Formula	Space group	Method	Result
NaAl2Ge	I4/mmm, #139	DFT (r2SCAN)	volume of the conventional unit cell 631.0 Å³; number of atoms in the cell 32
Ba2ZnTeO6	Fm-3m, #225	r²SCAN+rVV10	volume of the conventional unit cell (40 atoms) 534.4 Å³
BaAuIn3	I4mm, #107	r²SCAN+rVV10	volume of the conventional unit cell (Z = 2) 273.4 Å³
InGa3Te4	I422	DFT (r2SCAN)	volume of the conventional unit cell 476.3 Å³; number of formula units Z 2
MnAu2Zn	Fm-3m	DFT (r2SCAN)	volume of the conventional unit cell (Z = 4) 256.3 Å³
InSiS3	P-31m, #162	DFT (r2SCAN)	volume of the conventional unit cell (10 atoms) 229.4 Å³
MoP	P-6m2, #187	rMS-RPBEl	volume of the conventional unit cell (Z = 1) 28.71 Å³; volume per atom 14.35 Å³
Al4ISe2S	Cm, #8	PET-MAD-S 1.6 (machine-learned potential)	volume of the conventional unit cell (Z = 2) 483.9 Å³; volume per atom 30.24 Å³
GeScInSe4	I-4m2, #119	PET-MAD-S 1.6 (machine-learned potential)	volume of the conventional unit cell (Z = 2) 339.0 Å³
EuCuAs	P6_3/mmc, #194	r²SCAN+rVV10	volume of the conventional unit cell 123.9 Å³; number of atoms in the cell 6
ZnTlAlSe2STe	P1	PET-OMat-S (machine-learned potential)	volume of the conventional unit cell (7 atoms) 194.5 Å³
AuCu5Sn6	C2/m, #12	PET-OMat-S (machine-learned potential)	volume of the conventional unit cell (Z = 2) 485.7 Å³
MgIr2CoC	P4/mmm, #123	MS2	volume of the conventional unit cell (Z = 1) 63.02 Å³
Cu2HgGeS2Se2	C2, #5	DFT (PBEsol)	volume of the conventional unit cell (Z = 2) 336.6 Å³
Al3BNP3	Cm, #8	SOGGA	volume of the conventional unit cell 245.7 Å³; number of formula units Z 2
SrSnWO6	P312	DFT (r2SCAN)	volume of the conventional unit cell 130.5 Å³; number of formula units Z 1; volume per atom 14.50 Å³
CrAg	C2/m, #12	DFT (r2SCAN)	volume of the conventional unit cell 128.8 Å³; number of atoms in the cell 8
LaRuCoB2	I-4m2, #119	DFT-LDA	volume of the conventional unit cell 138.9 Å³; number of atoms in the cell 10
Ca3ZnO	Pm-3m, #221	DFT (r2SCAN)	volume of the conventional unit cell 110.8 Å³; number of formula units Z 1
Sc3Pb	Pm-3m, #221	DFT (r2SCAN)	volume of the conventional unit cell 94.56 Å³; number of formula units Z 1; volume per atom 23.64 Å³
BaNiSnTe4	I-4	PET-MAD-S 1.6 (machine-learned potential)	volume of the conventional unit cell 440.0 Å³; number of atoms in the cell 14
ordered Ba0.25Ca0.75O	Pm-3m, #221	DFT (r2SCAN)	volume of the conventional unit cell 129.1 Å³; number of atoms in the cell 8; volume per atom 16.14 Å³
BaRhAsH	P4/nmm, #129	DFT (r2SCAN)	volume of the conventional unit cell 164.4 Å³; number of atoms in the cell 8
Rb3Ga6Ge7As4	F-43m, #216	r²SCAN+rVV10	volume of the conventional unit cell 3819 Å³; number of atoms in the cell 160; volume per atom 23.87 Å³